Simulation summary

We ran r²SCAN on dicalcium plumbide [Pnma, No. 62] and found that its αe is 0.393, its polaron binding energy for electrons is 6.7 meV, its electron polaron effective mass is 0.29 mₑ, its αh is 0.382, its Eb (hole polaron) is 6.7 meV and its m* (hole polaron) is 0.20 mₑ. When C11H11NO4 [P2_1, No. 4] is calculated with r2SCAN+rVV10, the shortest H–N bond length is 1.02 angstrom, the shortest C–H bond length is 1.08 angstrom, the shortest C–O bond length is 1.21 angstrom and the first-neighbor distance r(C–C) is 1.39 angstrom. We ran r2SCAN with HSE06 band edges on N-site C in wurtsalt ZnZrN2 [P3m1, No. 156] (1c site (2/3, 1/3, 0.19)) (remark: further charges may be stable) and found that its (0/−) acceptor level above the valence band is 0.70 eV and its (0/−) acceptor level below the conduction band is 2.51 eV. When Cu3ZnTe4 [P-43m, No. 215] is calculated with r²SCAN, the Fermi-level density of states is 0.55 per eV per atom. When Cs2SeS4 [C2/m] is calculated with r2SCAN+rVV10, the first-neighbor distance r(S–S) is 2.05 angstrom, the shortest Se–S bond length is 2.57 angstrom and the shortest Cs–S bond length is 3.54 angstrom. When C14H14MnN10 [P2_1/c, No. 14] is calculated with r2SCAN+rVV10, the effective electron mass in the b direction is 2.2 mₑ, the electron m* at 4° relative to the a–b plane normal is 2.6 mₑ and the conduction-band effective mass at 4° from the a axis is 8.1 mₑ. We ran r2SCAN+rVV10 on C19H15N2P [P-1, No. 2] and found that its P-site Vzz is -14.8 ×10²¹ V/m² and its η of the EFG at P is 0.51. We ran r2SCAN with HSE06 band edges on O-site S in beta-magnesium diphosphate [C2/m, No. 12] (crystallographic position 8j, x/a = 0.23, y/b = 0.15, z/c = 0.22) (remark: further charges may be stable) and found that its ZPL energy for electron capture by the +1 charge state is 5.75 eV, its lattice reorganization energy λ (e⁻ capture, initial q = +1) is 1.53 eV, its average vibrational quantum for electron capture by a centre of charge +1 is 73 meV, its lower bound on the Huang–Rhys factor S for electron capture in charge state +1 is 21.1, its classical CC-diagram barrier to nonradiative electron trapping by a defect of charge +1 is 2.91 eV and its emission maximum assuming radiative electron capture by a center of charge +1 is 4.22 eV.